## intermetallic Sr3Au5 in No. 63
r²SCAN results
energy above the ground-state hull: 3 meV/atom
E_coh per atom: 3.61 eV per atom
total density of states (TDOS) at EF: 0.33 per eV per atom
Sommerfeld constant without mass enhancement: 6.16 mJ/(mol K²)
density: 9.84 g/cm^3
formation energy E_f calculated with spin–orbit coupling (SOC): -0.790 eV per atom

## Ba2Rh6SnAs (barium rhodium tin arsenide) in No. 148
r²SCAN results
energy above the ground-state hull: 71 meV/atom
E_coh per atom: 4.73 eV per atom
total density of states (TDOS) at EF: 0.98 per eV per atom
Sommerfeld constant without mass enhancement: 23.1 mJ/(mol K²)
density: 8.57 g/cm^3
formation energy E_f calculated with spin–orbit coupling (SOC): -0.441 eV per atom